First-principles data

According to r²SCAN+rVV10, Sr₂IrN (space group I4̄2d) has a width of hyperbolic range of 0.00 eV and a mean interband ε2 from 800 to 2500 nm of 15. According to DFT (r2SCAN), YRh₃ (space group P6₃/mmc) has a width of hyperbolic range of 0.00 eV and a mean interband ε2 from 800 to 2500 nm of 57. According to DFT (r2SCAN), NiZn3 (space group P63/mmc) has a width of hyperbolic range of 0.00 eV and a mean interband ε2 from 800 to 2500 nm of 21. At the DFT (r2SCAN) level, ScZrNi₂ (space group Amm2) shows a width of hyperbolic range of 0.00 eV and a mean interband ε2 from 800 to 2500 nm of 40.